| formula | space group | method | remark | result |
|---|---|---|---|---|
| YTi2Mn3 | No. 123 | r²SCAN | doubtful | volume of the conventional unit cell (6 atoms) 107.1 Å³; volume per atom 17.85 Å³ |
| SrNiAuAg | No. 160 | MACE-MPA-0 (machine-learned potential) | - | volume of the conventional unit cell (hexagonal axes) 280.1 Å³; number of atoms in the cell 12 |
| NaBaZrBiO6 | No. 129 | GGA-PBE | - | volume of the conventional unit cell 297.5 Å³; number of formula units Z 2 |
| AgCuPdSn | F-43m | PET-OMat-S (machine-learned potential) | - | volume of the conventional unit cell (Z = 4) 267.7 Å³ |
| CeRh3 | Pm-3m | GGA-PBE | - | volume of the conventional unit cell (Z = 1) 66.92 Å³ |
| pseudobrookite Fe2TiO5 | - | r²SCAN+U | - | volume of the conventional unit cell (32 atoms) 366.7 Å³ |
| TiS | No. 194 | r²SCAN | - | volume of the conventional unit cell 59.28 Å³; number of formula units Z 2 |
| Fe2Ir5Ni2Si | No. 123 | GGA-PBEsol | - | volume of the conventional unit cell 123.5 Å³; number of atoms in the cell 10 |